Computed values

Crystal & Space group & Case & Functional & Remark & Result \\
\hline
ScTaO$_{4}$ & Pnc2, no. 30 & Ti incorporated on the Ta sublattice & r2SCAN with HSE06 band edges & - & (+2/+1) double donor level above the valence band 0.71 eV; (+2/+1) double donor level below the conduction band 4.53 eV; (+1/0) donor level above the valence band 0.73 eV; (+1/0) donor level below the conduction band 4.51 eV; (0/-1) acceptor level above the valence band 1.08 eV; (0/-1) acceptor level below the conduction band 4.16 eV \\
B$_{4}$C & Cm, no. 8 & S incorporated on the C sublattice, at (0.2, 0, 0.99), Wyckoff 2a & r2SCAN with HSE06 band edges & - & (+2/0) transition level above the valence band 1.89 eV; (+2/0) transition level below the conduction band 1.91 eV; (0/-1) acceptor level above the valence band 3.06 eV; (0/-1) acceptor level below the conduction band 0.74 eV; (-1/-2) double acceptor level above the valence band 3.35 eV; (-1/-2) double acceptor level below the conduction band 0.45 eV \\
Si2N2O & Cmc21 & vacancy of N next to a vacancy of Si & PBE0 & v_N–v_Si can rearrange into a lower defect & (+2/+1) double donor level above the valence band 0.79 eV; (+1/0) donor level above the valence band 1.34 eV \\
scheelite-type ScVO$_{4}$ & I4$_{1}$/a, no. 88 & Sc interstitial & HSE06 & - & (+3/+2) triple donor level above the valence band 1.64 eV; (+3/+2) triple donor level below the conduction band 2.34 eV; (+2/0) transition level above the valence band 2.45 eV; (+2/0) transition level below the conduction band 1.53 eV \\
TiSn$_{7}$O$_{16}$ & Immm, no. 71 & O interstitial & r2SCAN with HSE06 band edges & further charges may be stable & (0/-2) transition level above the valence band 3.06 eV; (0/-2) transition level below the conduction band 0.32 eV \\
CuMgInTe$_{3}$ & Cm, no. 8 & Te vacancy defect, at (0.5, 0, 0.2), Wyckoff 2a & r2SCAN+rVV10 with HSE06 band edges & further charges may be stable & (+2/0) transition level above the valence band 0.08 eV; (+2/0) transition level below the conduction band 1.34 eV \\
rock-salt RbH & Fm-3m & Na on Rb's site & r2SCAN+rVV10 with HSE06 band edges & further charges may be stable & (+2/0) transition level above the valence band 1.34 eV; (+2/0) transition level below the conduction band 2.56 eV \\
Ca$_{2}$Al$_{2}$O$_{5}$ & Fmmm, no. 69 & Cl incorporated on the O sublattice, 16n position, fractional coordinates 0.22, 0, 0.11 & r2SCAN with HSE06 band edges & further charges may be stable & (+1/-1) transition level above the valence band 4.79 eV; (+1/-1) transition level below the conduction band 0.37 eV \\
CaMgSi & Pnma, no. 62 & interstitial H atom & r2SCAN with HSE06 band edges & further charges may be stable & (+1/-1) transition level above the valence band 0.01 eV; (+1/-1) transition level below the conduction band 0.28 eV \\
Ga$_{2}$AlN$_{3}$ & Imm2, no. 44 & Ni incorporated on the Ga sublattice & r2SCAN with HSE06 band edges & - & (+2/+1) double donor level above the valence band 0.06 eV; (+2/+1) double donor level below the conduction band 3.70 eV; (+1/0) donor level above the valence band 0.56 eV; (+1/0) donor level below the conduction band 3.20 eV; (0/-1) acceptor level above the valence band 2.31 eV; (0/-1) acceptor level below the conduction band 1.45 eV \\
1T-ZrS2 & P-3m1 & Ni on Zr's site & HSE06 & further charges may be stable & (0/-1) acceptor level above the valence band 0.50 eV; (0/-1) acceptor level below the conduction band 1.17 eV; (-1/-2) double acceptor level above the valence band 0.81 eV; (-1/-2) double acceptor level below the conduction band 0.86 eV \\
Mg$_{2}$(BO$_{3}$)F & Pnma, no. 62 & Mg vacancy defect, Wyckoff 4c, x = 0.13, y = 0.25, z = 0.57 & HSE06 & - & (-1/-2) double acceptor level above the valence band 1.69 eV; (-1/-2) double acceptor level below the conduction band 4.85 eV \\
stannite-type Ag$_{2}$ZnSnS$_{4}$ & - & interstitial H atom & r2SCAN with HSE06 band edges & - & (+1/-1) transition level above the valence band 1.10 eV; (+1/-1) transition level below the conduction band 0.24 eV \\
Ba2DySbO6 & Fm-3m & interstitial H & HSE06 & 4f levels left out & (+1/-1) transition level above the valence band 4.09 eV; (+1/-1) transition level below the conduction band 1.54 eV \\
La$_{3}$CuSiS$_{7}$ & P6$_{3}$, no. 173 & Mg incorporated on the La sublattice & r2SCAN with HSE06 band edges & further charges may be stable & (0/-1) acceptor level above the valence band 0.61 eV; (0/-1) acceptor level below the conduction band 2.06 eV \\
CuAlBr$_{4}$ & P$\bar{4}$2c, no. 112 & Br vacancy defect & DD-RSH-CAM & - & (+1/0) donor level above the valence band 3.28 eV; (+1/0) donor level below the conduction band 2.83 eV; (0/-1) acceptor level above the valence band 3.35 eV; (0/-1) acceptor level below the conduction band 2.77 eV \\